Computed values

When Bi2PbO4Br2 (space group I4/mmm, tetragonal) is calculated with r2SCANh, the calculated band gap is 0.9 eV.